Computed values

1. Sc2NbVO8 [Amm2, orthorhombic]: DFT (LDA) unit-cell volume 311.1 Å³, number of formula units Z 2